Crystal; Symmetry; System; Theory; Surface EA [eV]
Cs2K2HgSb2; R-3m; (11-20) surface, 9.1 Å film; DFT (r2SCAN); 2.06